DFT results

compound, symmetry, method, result
Cu3Mg2SbO6, C2/m, HSE06 hybrid DFT, volume of the conventional unit cell (Z = 2) 286.6 Å³
LaPtAl, Pnma, DFT (PBEsol), volume of the conventional unit cell (12 atoms) 253.6 Å³
Co2AlSi2, P-3m1, MACE-MPA-0 (machine-learned potential), volume of the conventional unit cell 62.07 Å³; number of formula units Z 1
PbTa3S6, P63/mcm, r2SCAN meta-GGA, volume of the conventional unit cell 436.2 Å³; number of formula units Z 2
MgScTi, P3m1, HSE06 hybrid DFT, volume of the conventional unit cell 64.14 Å³; number of atoms in the cell 3
Cs2Ni2PdSe4, C2/m, DFT (PBE), volume of the conventional unit cell (18 atoms) 529.6 Å³
LiBaAs, P63/mmc, revTPSS, volume of the conventional unit cell 163.0 Å³; number of atoms in the cell 6; volume per atom 27.16 Å³
VMoN2, P-3m1, r2SCAN meta-GGA, volume of the conventional unit cell (4 atoms) 37.26 Å³; volume per atom 9.315 Å³